DFT results

| Formula | Space group | Method | Remark | Magnetic moment per formula unit [μB] |
|---|---|---|---|---|
| CaSiF6 | Cmc21, no. 36 | r²SCAN | - | 0.00 |
| SnInPd<sub>2</sub>Ba | P4/nmm | r²SCAN | - | 0.00 |
| Sr<sub>3</sub>Ge<sub>2</sub>Te<sub>6</sub> | R-3c | HSE06 | - | 0.00 |
| Bi<sub>12</sub>Au<sub>12</sub>Ba<sub>11</sub> | P6<sub>3</sub>22 | r²SCAN | - | 0.00 |
| BaCN<sub>2</sub> (barium cyanamide) | Pnnm | r2SCAN+rVV10 | - | 0.00 |
| Na2MoBr6 | R-3 | SOGGA | - | 2.00 |
| CPN3 | I212121 | HSE06 | - | 0.00 |
| PdMgTb<sub>2</sub> | Fm-3m | r²SCAN | 4f moments left out | 0.00 |